Calculated properties

AgSnP2Se6 (C2, monoclinic)
functional: r2SCAN+rVV10
layer spacing in the crystal: 6.75 Å
shortest contact between layers: 3.83 Å

YInSe3 (R3m, rhombohedral)
functional: r2SCAN+rVV10
layer spacing in the crystal: 9.70 Å
shortest contact between layers: 3.80 Å